Calculated properties

r²SCAN and r²SCAN+rVV10 run on GaSiAsTe (P3m1) finished: static permittivity = 10.7